Compound & Space group & Theory & Remark & Bulk modulus divided by modulus of rigidity & Longitudinal sound velocity [km s⁻¹] & Transverse sound velocity [km s⁻¹] & Average acoustic velocity [km s⁻¹] & Debye temperature T_D [K] & κ_min [W m⁻¹ K⁻¹] \\
\hline
C16H26N2O7 & P1 & r²SCAN+rVV10 & - & 2.10 & 4.32 & 2.33 & 2.60 & 385 & 1.2 \\
NiGeTe & Pmn2_1 & DFT-r2SCAN & metallic, and in good metals electrons carry most of the heat & 1.88 & 4.69 & 2.61 & 2.91 & 324 & 0.77 \\
thulium tantalate & P2/c & DFT-r2SCAN & - & 2.04 & 5.20 & 2.83 & 3.16 & 413 & 1.2 \\
Cu3SbS4 & Pmn2_1 & DFT-r2SCAN & - & 2.44 & 5.00 & 2.57 & 2.88 & 319 & 0.78 \\
AgBS2 & P2_1 & DFT-r2SCAN & - & 2.71 & 3.65 & 1.82 & 2.04 & 227 & 0.57 \\
Ca3Ga2Sn2 & Immm & DFT-r2SCAN & metallic, and in good metals electrons carry most of the heat & 1.50 & 4.46 & 2.65 & 2.93 & 290 & 0.60 \\
PtGdF7 & P2_1/c & DFT-r2SCAN & - & 1.75 & 3.88 & 2.21 & 2.45 & 300 & 0.78 \\
Ca3O6As & Cmc2_1 & DFT-r2SCAN & - & 2.09 & 5.98 & 3.24 & 3.61 & 445 & 1.2 \\